Computed values

Task: estimate the HLE17 result for Ge2N2O [#36] (+1.6% biaxial strain parallel to (001)).
Answer: calculated energy gap 2.96 eV

Task: estimate the r²SCAN+rVV10 result for Pr(ClO3)3·2H2O [#19] (remark: 4f levels left out).
Answer: calculated energy gap 5.70 eV